Simulation summary

With r2SCAN+DMFT on the frontier bands at 600 K, paramagnetic, we obtain for MgVO3 in No. 63 a frontier-band DMFT gap in the paramagnetic phase of 3.97 eV and a long-lived local moment from DMFT on the frontier bands of 1 μ_B.